Computed values

With r2SCAN shifted to the HSE06 gap, we obtain for Ba2H3I in P-3m1 a long-wavelength refractive index of 2.02, a clamped-ion dielectric permittivity ε(∞) of 4.09, a refractive index n (λ = 589 nm) of 2.10, a long-wavelength birefringence of 0.026, a Δn(589 nm) of 0.043 and a V-number of 17.
Calculations on 2H-CrS2 in P63/mmc with r2SCAN+D3(BJ) yield a V/N of 16 Å3/atom.